{"formula": "Ba2HfZrN4", "sg": "I-4", "xc": "DFT (PBEsol)", "volume of the conventional unit cell (16 atoms) [Å³]": 300.0, "volume per atom [Å³]": 18.75}
{"formula": "triclinic calcium silicofluoride (CaSiF₆)", "sg": "P1̄, No. 2", "xc": "DFT (r2SCAN)", "volume of the conventional unit cell [Å³]": 181.3, "number of atoms in the cell": 16}